C12H10N2O4SZn (C2/c)
functional: r²SCAN+rVV10
energy above hull (E_hull): 241 meV atom⁻¹
E_coh: 5.03 eV per atom
theoretical density: 1.92 g/cm3

Cs3Er3US8 (R-3m)
functional: r²SCAN+rVV10
remark: 4f levels left out
energy above hull (E_hull): 0.0 meV atom⁻¹
theoretical density: 5.18 g/cm3
non-4f contribution to the total magnetic moment: 0.00 μB per formula unit

Ca2AlWO6 (P2_1/c)
functional: r²SCAN+U
energy above hull (E_hull): 26 meV atom⁻¹
theoretical density: 5.85 g/cm3

CsAl3P6O20 (Aea2)
functional: r²SCAN
energy above hull (E_hull): 4 meV atom⁻¹
E_coh: 5.63 eV per atom
theoretical density: 2.92 g/cm3

Sr2UF8 (C2/m)
functional: r²SCAN+U
energy above hull (E_hull): 16 meV atom⁻¹
theoretical density: 6.18 g/cm3

Ba5AgGa2 (I4/mcm)
functional: r²SCAN
energy above hull (E_hull): 27 meV atom⁻¹
E_coh: 2.63 eV per atom
theoretical density: 4.74 g/cm3

YAuSnS3 (Pnma)
functional: r²SCAN
energy above hull (E_hull): 46 meV atom⁻¹
E_coh: 4.44 eV per atom
theoretical density: 5.66 g/cm3
energy of formation including the spin-orbit interaction: -1.155 eV per atom

Rb2CdCl2F2 (I4/mmm)
functional: r²SCAN+rVV10
energy above hull (E_hull): 0.0 meV atom⁻¹
E_coh: 3.48 eV per atom
theoretical density: 4.03 g/cm3

PbBOF3 (P2_1/c)
functional: r²SCAN+rVV10
energy above hull (E_hull): 0.0 meV atom⁻¹
E_coh: 5.24 eV per atom
theoretical density: 6.91 g/cm3
energy of formation including the spin-orbit interaction: -2.695 eV per atom

Ag5Br2F5 (P-1)
functional: r²SCAN
energy above hull (E_hull): 29 meV atom⁻¹
E_coh: 2.77 eV per atom
theoretical density: 6.23 g/cm3

TlAlS2 (C2/c)
functional: r²SCAN+rVV10
energy above hull (E_hull): 0.0 meV atom⁻¹
E_coh: 4.11 eV per atom
theoretical density: 5.00 g/cm3
energy of formation including the spin-orbit interaction: -1.003 eV per atom

WOF4 (I4)
functional: r²SCAN+rVV10
energy above hull (E_hull): 0.0 meV atom⁻¹
E_coh: 5.28 eV per atom
theoretical density: 5.80 g/cm3
energy of formation including the spin-orbit interaction: -2.804 eV per atom
lab value: WOF4 (C2/m): formation enthalpy -1394.4 kJ/mol (298.15 K); WOF4 (monoclinic, C2/m): density 5.07 g/cm³

CaU2Si2O10(OH)2·5H2O (P2_1)
functional: r²SCAN
energy above hull (E_hull): 0.0 meV atom⁻¹
E_coh: 4.98 eV per atom
theoretical density: 3.87 g/cm3
energy of formation including the spin-orbit interaction: -2.091 eV per atom
lab value: density 3.9 g/cm³ (uranophane)

KCdPuBr6 (P-31c)
functional: r²SCAN+U
energy above hull (E_hull): 23 meV atom⁻¹
theoretical density: 4.39 g/cm3

Tl2Rh2SnO6 (C2/m)
functional: r²SCAN
energy above hull (E_hull): 18 meV atom⁻¹
E_coh: 4.31 eV per atom
theoretical density: 8.39 g/cm3
energy of formation including the spin-orbit interaction: -1.068 eV per atom

Zn3ScGaO6 (R3m)
functional: r²SCAN
energy above hull (E_hull): 24 meV atom⁻¹
E_coh: 4.81 eV per atom
theoretical density: 5.35 g/cm3

Li2Tl2NiF6 (R-3m)
functional: r²SCAN+U
energy above hull (E_hull): 75 meV atom⁻¹
theoretical density: 6.26 g/cm3
energy of formation including the spin-orbit interaction: -2.388 eV per atom

LaPrCr2O8 (I-4m2)
functional: r²SCAN+U
remark: 4f levels left out
energy above hull (E_hull): 2 meV atom⁻¹
theoretical density: 4.78 g/cm3
non-4f contribution to the total magnetic moment: 0.00 μB per formula unit

CdUBr6 (C2/m)
functional: r²SCAN+rVV10
energy above hull (E_hull): 58 meV atom⁻¹
E_coh: 3.37 eV per atom
theoretical density: 5.11 g/cm3

CsRb2CdF5 (Immm)
functional: r²SCAN
energy above hull (E_hull): 3 meV atom⁻¹
E_coh: 3.64 eV per atom
theoretical density: 4.52 g/cm3

Al4TiO8 (C2/m)
functional: r²SCAN
energy above hull (E_hull): 21 meV atom⁻¹
E_coh: 6.50 eV per atom
theoretical density: 3.57 g/cm3

Cu3P8S6Cl3 (Pnma)
functional: r²SCAN
energy above hull (E_hull): 0.0 meV atom⁻¹
E_coh: 3.40 eV per atom
theoretical density: 2.59 g/cm3

CsPa(AsO4)2 (P-3m1)
functional: r²SCAN
energy above hull (E_hull): 0.0 meV atom⁻¹
E_coh: 5.18 eV per atom
theoretical density: 4.29 g/cm3
energy of formation including the spin-orbit interaction: -2.227 eV per atom

Cs3Rb2PuO6 (C2/m)
functional: r²SCAN
energy above hull (E_hull): 0.0 meV atom⁻¹
E_coh: 4.04 eV per atom
theoretical density: 5.73 g/cm3
energy of formation including the spin-orbit interaction: -2.106 eV per atom

KP4N7 (Pnma)
functional: r²SCAN
energy above hull (E_hull): 0.0 meV atom⁻¹
E_coh: 4.64 eV per atom
theoretical density: 3.07 g/cm3

Pd2PtI6 (C2/m)
functional: r²SCAN+rVV10
energy above hull (E_hull): 49 meV atom⁻¹
E_coh: 2.83 eV per atom
theoretical density: 6.67 g/cm3
energy of formation including the spin-orbit interaction: -0.173 eV per atom

TlPbGaF6 (P312)
functional: r²SCAN
energy above hull (E_hull): 65 meV atom⁻¹
E_coh: 3.99 eV per atom
theoretical density: 5.83 g/cm3
energy of formation including the spin-orbit interaction: -2.482 eV per atom

C18H20 (P-1)
functional: r²SCAN+rVV10
energy above hull (E_hull): 107 meV atom⁻¹
E_coh: 4.94 eV per atom
theoretical density: 1.22 g/cm3

2-MnP4 (P-1)
functional: r²SCAN
energy above hull (E_hull): 9 meV atom⁻¹
E_coh: 3.69 eV per atom
theoretical density: 4.09 g/cm3
lab value: density 4.065 g/cm³ (triclinic 2-layer (2L), 298 K, X-ray density)

HfTi2S6 (P-31m)
functional: r²SCAN+rVV10
energy above hull (E_hull): 14 meV atom⁻¹
E_coh: 5.48 eV per atom
theoretical density: 4.23 g/cm3
energy of formation including the spin-orbit interaction: -1.598 eV per atom

Cs2Pd3USe6 (Fmmm)
functional: r²SCAN+rVV10
energy above hull (E_hull): 0.0 meV atom⁻¹
E_coh: 4.14 eV per atom
theoretical density: 6.21 g/cm3
energy of formation including the spin-orbit interaction: -1.049 eV per atom

Ra2CuWO6 (I4/mmm)
functional: r²SCAN+U
energy above hull (E_hull): 21 meV atom⁻¹
theoretical density: 9.29 g/cm3